Calculated properties

Crystal; Symmetry; System; Method; Result
Mo2 Ni1 Pt1; Pmm2; at 6 GPa; GGA-PBEsol; "density of states within about 0.2 eV of the Fermi energy 0.782 states/eV per atom; Fermi-surface average of vF 3.411 10⁵ m/s"
Cu4 Sc3; I4/mmm; -; BLYP; "density of states within about 0.2 eV of the Fermi energy 0.720 states/eV per atom; spin polarization ratio near the Fermi energy 29.86 %; largest local spin magnetic moment μ_spin 0.254 μB"